Calculated properties

Q: What does DFT-r2SCAN give for NaPrP₂S₆ [P2₁/c] (remark: 4f levels left out)?
A: The slope of Eg versus pressure is -14.9 meV/GPa, the calculated slope of Eg versus the natural logarithm of volume is 0.42 eV, the calculated derivative of the smallest direct gap with respect to ln V is 0.46 eV and the bulk modulus (K) is 28.2 GPa.

Q: What does r2SCAN+rVV10 give for K₂NaAlAs₂ [Ibam]?
A: The bulk modulus B0 is 27 GPa.